According to r2SCAN+rVV10 and HSE06, CuZrF6·4H2O (P2_1/c) has a position of the strongest infrared absorption band of 3445 cm-1, an integrated intensity of the strongest infrared absorption band of 2797 km/mol, a sum of IR intensities of 14420 km/mol and a highest longitudinal-optic (LO) polar mode frequency of 3577 cm-1.